crystal  symmetry  method  result  lab value
Zr-Nb-Fe compound Zr$_3$NbFe$_8$  R3m, No. 160  r2SCAN + SOC  magnetic anisotropy constant 0.013 MJ/m³; spin magnetisation 0.97 T  -
cesium calcium manganese bromide Cs$_2$CaMnBr$_6$  P$\bar{3}$m1, No. 164  r2SCAN + SOC  magnetic anisotropy constant 0.0044 MJ/m³; magnetic anisotropy energy 0.0094 meV per magnetic atom  -
Mg-Fe-Sn compound Mg$_{14}$FeSn  P$\bar{6}$m2, No. 187  r2SCAN + SOC  magnetic anisotropy constant 0.26 MJ/m³; magnetic anisotropy energy 0.55 meV per magnetic atom; spin magnetisation 0.10 T  -
MnPt3  P63/mmc  r2SCAN + SOC  magnetic anisotropy constant -0.41 MJ/m³; magnetic anisotropy energy -0.16 meV per magnetic atom; spin magnetisation 0.91 T  MnPt3 (Cu3Au (L1_2) type, Pm-3m): saturation magnetisation 0.804 T (80 K)
iron tantalum oxide FeTaO$_4$  Cmmm, No. 65  r2SCAN + SOC  magnetic anisotropy constant 0.31 MJ/m³; magnetic anisotropy energy 0.13 meV per magnetic atom  -
Co5ZnGa4  P4/mmm  r2SCAN + SOC  magnetic anisotropy constant 0.69 MJ/m³; magnetic anisotropy energy 0.10 meV per magnetic atom  -
Zr-Ti-Zn compound Zr$_4$TiZn$_3$  P4/mmm, No. 123  r2SCAN + SOC  magnetic anisotropy constant 0.054 MJ/m³; magnetic anisotropy energy 0.051 meV per magnetic atom  -
olivine-type MnLiAsO$_4$  -  r2SCAN + SOC  magnetic anisotropy constant 0.039 MJ/m³; magnetic anisotropy energy 0.020 meV per magnetic atom  -
FeRuRh2Ir4  P4/mmm  r2SCAN + SOC  magnetic anisotropy constant 2.34 MJ/m³; magnetic anisotropy energy 1.6 meV per magnetic atom  -
tetragonal perovskite MnCaO$_3$  -  r2SCAN + SOC  magnetic anisotropy constant 0.15 MJ/m³; magnetic anisotropy energy 0.048 meV per magnetic atom  -
titanium vanadium selenide TiV$_3$Se$_8$  R$\bar{3}$m, No. 166  r2SCAN + SOC  magnetic anisotropy constant -0.18 MJ/m³; magnetic anisotropy energy -0.094 meV per magnetic atom; spin magnetisation 0.16 T  -
lanthanum iron boride La$_3$Fe$_{13}$B$_2$  P6/mmm, No. 191  r2SCAN + SOC  magnetic anisotropy constant -1.74 MJ/m³; magnetic anisotropy energy -0.22 meV per magnetic atom; spin magnetisation 1.30 T  -